We ran HSE06+D3 on GeS₂ (space group Ibam) and found that its unit cell volume is 296.6 Å³ and its number of atoms in the cell is 12.